DFT-r2SCAN predicts that Al4PbBaO8 (space group Ama2) has a unit cell volume of 821.0 Å³ and a number of atoms in the cell of 56.
r2SCAN+U predicts that Cu5Na2Si4O14 (space group P-1) has a unit cell volume of 295.0 Å³ and a number of formula units Z of 1.
rMS-RPBEl gives ordered Hg0.25Zn0.75S (space group Cm) a unit cell volume (16 atoms) of 347.3 Å³.
r2SCAN+rVV10 gives Bi6Ca5Sr5 (space group Amm2) a unit cell volume of 1110 Å³ and a number of formula units Z of 2.
DFT-r2SCAN predicts that FeCaAs (space group Pnma) has a unit cell volume (Z = 4) of 236.5 Å³ and a volume per atom of 19.71 Å³.
DFT-HSE06 gives ordered SrPbSTe0.5Se0.5 (space group Pm) a unit cell volume of 241.4 Å³ and a number of atoms in the cell of 8.
PET-OMAD-S (machine-learned potential) predicts that Ca6AsP2I3 (space group C2/m) has a unit cell volume of 694.8 Å³ and a number of atoms in the cell of 24.
OFR2 predicts that PtY2Te (space group R3m) has a unit cell volume (hexagonal axes) of 319.0 Å³ and a number of atoms in the cell of 12.
DFT-PBE gives Sc4InN5 (space group I4/mmm) a unit cell volume of 237.4 Å³, a number of formula units Z of 2 and a volume per atom of 11.87 Å³.
DFT-r2SCAN gives VSi (space group Fm-3m) a unit cell volume of 115.6 Å³ and a number of formula units Z of 4.
DFT-r2SCAN gives CsTh2Al4Si6 (space group P-3m1) a unit cell volume of 299.9 Å³ and a number of atoms in the cell of 13.
HSE06+D3 predicts that BaAgCuTe2 (space group P3m1) has a unit cell volume (5 atoms) of 138.9 Å³.
DFT-r2SCAN predicts that TlTaB2O6 (space group Pmn21) has a unit cell volume of 277.8 Å³ and a number of formula units Z of 2.
DFT-r2SCAN gives Nb2Tl13In2S3 (space group P-6m2) a unit cell volume (Z = 1) of 527.8 Å³.
DFT-r2SCAN gives ZnPd2Sc2 (space group Immm) a unit cell volume of 179.7 Å³ and a number of formula units Z of 2.
PET-OMat-S (machine-learned potential) gives NiMnPd6S8 (space group P2/m) a unit cell volume (Z = 1) of 278.2 Å³.
DFT-r2SCAN gives GaMnFe2 (space group I4/mmm) a unit cell volume of 105.0 Å³ and a number of formula units Z of 2.
DFT-r2SCAN gives ScRbTe2 (space group P6_3/mmc) a unit cell volume of 274.3 Å³ and a number of atoms in the cell of 8.
DFT-r2SCAN predicts that SnIn2Pt6Sb (space group P-6m2) has a unit cell volume (10 atoms) of 191.2 Å³ and a volume per atom of 19.12 Å³.
SevenNet-0 (machine-learned potential) predicts that CuPt-ordered GaInSb2 has a unit cell volume (hexagonal axes) of 399.3 Å³ and a number of formula units Z of 3.
DFT-r2SCAN gives zinc orthosilicate (space group Pbca) a unit cell volume (Z = 8) of 644.6 Å³.
DFT-r2SCAN predicts that CdNiC4N4 (space group I4/mmm) has a unit cell volume of 382.8 Å³ and a number of atoms in the cell of 20.
GFN1-xTB (tight binding) gives NiCo3Si4 (space group R3) a unit cell volume (hexagonal axes) of 280.5 Å³ and a number of atoms in the cell of 24.
DFT-PBE predicts that WSi (space group Pm-3m) has a unit cell volume of 28.43 Å³, a number of atoms in the cell of 2 and a volume per atom of 14.21 Å³.